Calculated properties

According to r2SCAN+rVV10 with HSE06 band edges, N on Te's site in HgBeTe2 [I-42d] (in the growth that favours it most) has an E_f(q = +1, E_F = E_VBM) of 4.10 eV, an E_f(q = 0, E_F = E_VBM) of 3.77 eV and an E_f(q = -1, E_F = E_VBM) of 3.80 eV.
At the r2SCAN+rVV10 level, CsKSiOS2 [P-1] shows a CBM effective mass of 0.47 mₑ.
According to SG4, ordered HgSn0.5Si0.5As2 [I-4, #82] has a volume of 25.9 Å3/atom.
According to DFT (r2SCAN), SrCu2Sb2 [P4/nmm] (remark: without LO-TO splitting) has a highest phonon wavenumber at q = 0 (without LO–TO splitting) of 191 cm⁻¹.